Compound, Symmetry, Theory, Result
Sc2InAlN4, R-3m, mBJ, calculated band gap 2.3 eV
Sr2CdSbP, Cmc2_1, r2SCAN+rVV10, field gradient Vzz (Cd) -5.22 ×10²¹ V/m²; field gradient's asymmetry (Cd) 0.59; field gradient Vzz (Sb) -21.8 ×10²¹ V/m²; field gradient's asymmetry (Sb) 0.70; quadrupole coupling size (Sb) 286 MHz; highest NQR line (Sb) 79.6 MHz